Computed values

compound  space group  method  interband ε2 (3 eV)  interband ε2 (5 eV)
orthorhombic TbNiGe  Pnma  r²SCAN  12  9.2